D022 HfAl3 (I4/mmm) by DFT (PBE) => conventional cell volume 138.8 Å³, number of formula units Z 2, volume per atom 17.35 Å³
cubic antiperovskite Na3OCl by PBEsol+D3(BJ) => volume of the unit cell 85.71 Å³, number of formula units Z 1
BaCu3PSe5 (P1) by r2SCAN meta-GGA => unit cell volume 1926 Å³, number of formula units Z 8
Hf2MoRu (P4/mmm) by rSCAN => conventional cell volume (4 atoms) 69.55 Å³
CsMn2Sb2 (I4/mmm) by DFT (PBEsol) => volume of the conventional unit cell (Z = 2) 271.6 Å³, volume per atom 27.16 Å³
ZrGeAs (P4/nmm) by DFT (PBEsol) => unit cell volume (6 atoms) 110.3 Å³, volume per atom 18.38 Å³
AgAu (P4/mmm) by PET-OMAD-S (machine-learned potential) => unit-cell volume 33.51 Å³, number of atoms in the cell 2
Ce2O3 (P-3m1) by revTPSS => volume of the conventional unit cell (5 atoms) 75.60 Å³, volume per atom 15.12 Å³
Hg2ZnTe3 (Cc) by HSE06+D3 => unit cell volume (Z = 4) 751.0 Å³
SbTe (Fm-3m) by DFT (PBEsol) => unit-cell volume 240.6 Å³, number of atoms in the cell 8
Cr2Se2ClI (Pmm2) by rev-vdW-DF2 => conventional cell volume 144.9 Å³, number of formula units Z 1
Hf3CoNiSi3 (Cmc2_1) by r2SCAN meta-GGA => volume of the unit cell 480.2 Å³, number of formula units Z 4
BN (P-6m2) by rev-vdW-DF2 => volume of the conventional unit cell (4 atoms) 35.65 Å³
YSc2InP (P4/mmm) by r²SCAN+D3(BJ)-ATM => volume of the conventional unit cell 124.2 Å³, number of formula units Z 1, volume per atom 24.83 Å³
wurtzite CdSe (P6_3mc) by DFT (PBEsol) => unit-cell volume (4 atoms) 113.0 Å³
Cs2KTlCl4 (P2/m) by r²SCAN+rVV10 => volume of the conventional unit cell 287.8 Å³, number of atoms in the cell 8
TiTaNb2Ge2 (P4mm) by r2SCAN meta-GGA => unit cell volume 102.0 Å³, number of atoms in the cell 6
SrHf2N3 (P-3m1) by DFT (PBEsol) => volume of the conventional unit cell (Z = 1) 78.06 Å³, volume per atom 13.01 Å³
Ir2SiO7 (C2/c) by r2SCAN meta-GGA => conventional cell volume (40 atoms) 385.2 Å³
delta-AuSn (P6_3/mmc) by r2SCAN meta-GGA => unit-cell volume 91.89 Å³, number of formula units Z 2, volume per atom 22.97 Å³
TlIn4Al6IrO18 (P312) by r²SCANh => unit-cell volume (Z = 1) 322.5 Å³, volume per atom 10.75 Å³
TiFePd2 (I4/mmm) by HSE06 hybrid DFT => cell volume 116.7 Å³, number of atoms in the cell 8
YRhBC (P4/nmm) by PET-OMat-S (machine-learned potential) => unit-cell volume 107.0 Å³, number of atoms in the cell 8
NaGeP (R3m) by optB88-vdW => cell volume (hexagonal axes, 9 atoms) 197.8 Å³
Lu3TiSn2N2 (P3m1) by r2SCAN meta-GGA => unit cell volume 141.7 Å³, number of atoms in the cell 8
HfNb2C3 (P-3m1) by HSE06 hybrid DFT => cell volume 162.0 Å³, number of atoms in the cell 12, volume per atom 13.50 Å³
Ca2SrMg (Cmmm) by PET-MAD-S 1.6 (machine-learned potential) => unit cell volume 324.8 Å³, number of formula units Z 2
AgCd2GaSe4 (I-42m) by DFT (PBEsol) => unit cell volume 418.8 Å³, number of atoms in the cell 16
rhombohedral LaAlO3 (R-3c) by vdW-DF => volume of the conventional unit cell (hexagonal axes) 345.4 Å³, number of atoms in the cell 30
Mo3ZnGa2B3 (Cmcm) by r2SCAN meta-GGA => unit cell volume (36 atoms) 416.9 Å³
Sc4Pd3 (R-3m) by HSE06 hybrid DFT => cell volume V (hexagonal axes) 416.5 Å³, number of atoms in the cell 21, volume per atom 19.83 Å³
TiMo3V2N6 (P3m1) by DFT (PBEsol) => unit cell volume (12 atoms) 111.2 Å³